Formula & Symmetry & Theory & Remark & Result \\
\hline
CaRh2GaSi & P4/nmm & PBEsol & - & unit cell volume 168.6 Å³; number of atoms in the cell 10; volume per atom 16.86 Å³ \\
O$_{4}$SiTi & Cmmm, #65 & PET-OMat-S (machine-learned potential) & - & volume of the conventional unit cell 112.3 Å³; number of formula units Z 2 \\
Al$_{6}$In & C2/m, #12 & PET-OMAD-S (machine-learned potential) & - & unit cell volume (14 atoms) 246.2 Å³; volume per atom 17.59 Å³ \\
YRuRh2C & P4/mmm & r2SCAN & - & cell volume 71.20 Å³; number of formula units Z 1; volume per atom 14.24 Å³ \\
CuNaO$_{4}$V & Cmcm, #63 & PBE & doubtful & conventional cell volume (Z = 4) 346.3 Å³ \\
Ca$_{5}$GeRu$_{2}$ & I4/mcm, #140 & r2SCAN & - & conventional cell volume 843.2 Å³; number of atoms in the cell 32 \\
InAlPAs & P3m1 & BLYP & - & volume of the conventional unit cell (4 atoms) 104.5 Å³; volume per atom 26.11 Å³ \\
AlBGaP$_{2}$Sb & C2, #5 & r2SCAN & - & unit cell volume 471.2 Å³; number of atoms in the cell 24 \\
AlGa$_{4}$InN$_{4}$PSb & Cm, #8 & PET-OMat-S (machine-learned potential) & - & unit cell volume 378.9 Å³; number of atoms in the cell 24 \\
PbTe$_{2}$Tl$_{2}$ & R$\bar{3}$m, #166 & r²SCAN+rVV10 & - & cell volume (hexagonal axes, 15 atoms) 515.9 Å³ \\
O$_{6}$SrV$_{2}$ & Pnma, #62 & r2SCAN & - & conventional cell volume (36 atoms) 449.3 Å³ \\
Cu2Re3O9 & P6/mmm & r2SCAN & - & volume of the unit cell 188.2 Å³; number of formula units Z 1 \\